Calculated properties

rhombohedral SrCo2Si (space group R-3m)
functional: r2SCAN
elastic constant C11: 230 GPa
elastic constant C12: 85.7 GPa
elastic constant C13: 9.6 GPa
elastic constant C33: 144 GPa
elastic constant C44: 10.8 GPa
elastic constant C14: -0.2 GPa

trigonal ScInMo2O8 (space group P-3m1)
functional: r2SCAN+U
elastic constant C11: 95.0 GPa
elastic constant C12: 46.8 GPa
elastic constant C13: 19.1 GPa
elastic constant C33: 38.3 GPa
elastic constant C44: 14.2 GPa
elastic constant C14: -1.8 GPa